First-principles data

Crystal; Space group; Case; Method; Remark; Result
AlAsS3; C2/m, no. 12; -; DFT-HSE06; -; "computed minimum direct energy gap 2.24 eV; computed band gap with SOC 2.24 eV"
InAl3P3As; Pmm2, no. 25; biaxial ε_∥ = -0.75%, (001) plane; DFT-PBEsol; -; "lowest optical-branch frequency at the BZ center (negative for an imaginary mode) 69.04 cm^-1; one-third of the trace of the high-frequency dielectric tensor 9.170; directionally averaged long-wavelength refractive index 3.028"
TiWS2Se2; P-3m1, no. 164; -; r2SCAN+D3(BJ); -; formation enthalpy -1.03 eV per atom
CoPd2; Immm; -; DFT-r2SCAN; -; "Co-site V_zz -4.34 ×10²¹ V/m²; EFG asymmetry (Co) 0.12; Co quadrupolar coupling constant C_Q (absolute value) 44.1 MHz; max. NQR freq. (Co) 9.43 MHz; Pd-site V_zz 1.80 ×10²¹ V/m²; EFG asymmetry (Pd) 0.18"
K4Cr2O7; C2, no. 5; -; r2SCAN+U; -; "effective density of states at the valence band edge at 300 K 2.1e+20 cm⁻³; E(VB) − E(VB−1) in the spin channel of the valence-band maximum 0.04 eV; splitting between the highest spin-up and highest spin-down valence states 2.23 eV"
LaBiO4; P21/c; electrons; r2SCAN + SOC; -; "Seebeck coefficient α for a doping density of 1e+18/cm³ at 300 K -427 uV/K; Seebeck coefficient α for a doping density of 1e+19/cm³ at 300 K -236 uV/K; Seebeck coefficient α for a doping density of 1e+20/cm³ at 300 K -85 uV/K; Seebeck coefficient α for a doping density of 1e+21/cm³ at 300 K -33 uV/K"
Ni2RuInC; P4/mmm; -; DFT-r2SCAN; -; formation enthalpy -0.03 eV per atom
Ni2RhPt8; P-1; -; DFT-r2SCAN; -; "product of resistivity and electron mean free path along the least favourable axis 12.3 ×10⁻¹⁶ Ω m²; degree of spin polarization of the current 2 %"
TlSbF4; C2, no. 5; biaxial ε_∥ = -2%, (001) plane; HSE06+BSE; -; "ground-state direct-exciton binding energy 1.230 eV; energy of the first bright exciton 4.194 eV; refractive index n at 589 nm with electron-hole interaction 1.903"
SrRh2Ge2; I4/mmm, no. 139; -; r2SCAN + SOC; The undoped crystal's own electrons and holes change the coefficient by 10 μV/K or more up to 10²¹ per cm³ at 300 K, up to 10²¹ at 600 K and up to 10²¹ at 900 K, and the second set's often at heavier doping and lower temperature too. Those values, of which some even have their sign reversed, hang on the overlap, and on giving electrons and holes the same relaxation time; "S_undoped(300 K) with DOS scattering 3 uV/K; S_undoped(600 K) with DOS scattering 8 uV/K; S_undoped(900 K) with DOS scattering 12 uV/K"
normal spinel MgAl2O4; -; -; DFT-r2SCAN; -; "Fröhlich α (electrons) 1.61; electron polaron binding energy 165 meV; e⁻ polaron eff. mass 0.54 m_e; Fröhlich electron-phonon coupling parameter for holes 7.18; average ħω_LO 100 meV"
SrAgSF; P4/nmm; -; DFT-r2SCAN; -; "convex hull distance ΔE_hull 0.0 meV/atom; E_coh 4.39 eV per atom; mass density 5.43 g/cm³"